First-principles data

We ran r2SCAN with HSE06 band edges on interstitial H in TbBi2O4Br (space group P4/mmm) (in the growth that favours it most) and found that its formation energy with Fermi level in mid gap is 0.26 eV.
When the point defect N(As) in RhSbAs (space group No. 14) (at the allowed chemical potentials that minimize its formation energy) is calculated with r2SCAN with HSE06 band edges, the formation energy with Fermi level in mid gap is 3.50 eV.
We ran r2SCAN+rVV10 with HSE06 band edges on the point defect Seᵢ in HgMg₃Se₄ (space group No. 215) (at the allowed chemical potentials that minimize its formation energy) and found that its formation energy with Fermi level in mid gap is 1.50 eV.
When the point defect P(Ge) in chalcopyrite magnesium germanium diphosphide (at the allowed chemical potentials that minimize its formation energy) is calculated with r2SCAN with HSE06 band edges, the formation energy with Fermi level in mid gap is 0.95 eV.